Computed values

| Crystal | Space group | Case | Method | Result |
|---|---|---|---|---|
| tetragonal HfZrBi | #107 | neutral vacancy on the Zr sublattice (V_Zr), pure-element reservoirs, 27-atom supercell | PET-MAD-S 1.6 (machine-learned potential) | energy of formation 1.98 eV |
| monoclinic RbAu(SeO4)2 | #12 | - | r²SCAN | lattice vibrational free energy at 50 K 68 meV per atom; lattice vibrational free energy at 100 K 65 meV per atom; lattice vibrational free energy at 200 K 50 meV per atom; lattice vibrational free energy at 298 K 29 meV per atom; lattice vibrational free energy at 600 K -74 meV per atom; lattice vibrational free energy at 1000 K -263 meV per atom |
| trigonal CsGaNH | #156 | - | r²SCAN | formation energy per atom -0.13 eV/atom |
| BaCu6As4 | I4/mmm | - | r²SCAN | real part of the dielectric function at 633 nm -4.8; imaginary part of the relative permittivity at 633 nm 2.6 |
| orthorhombic In6PSb5 | #25 | - | r²SCAN | lowest q = 0 optical phonon frequency ν_opt (minus sign if imaginary) 34.04 cm^-1; average lattice thermal conductivity at 300 K 9.587 W/(m·K); lattice thermal conductivity (κxx + κyy + κzz)/3 at 300 K with one isotope per element 9.623 W/(m·K) |
| monoclinic Li3Hf3Ta2Co5Ge5 | #5 | - | r2SCAN+rVV10 | net magnetic moment μ 0.00 μB/atom |
| tetragonal LaCoGa3 | #107 | - | r²SCAN | net magnetic moment μ 0.00 μB/atom |
| Pb5HgS3Te3 | P3m1 | - | TM | atomic volume 28.7 Å³ per atom |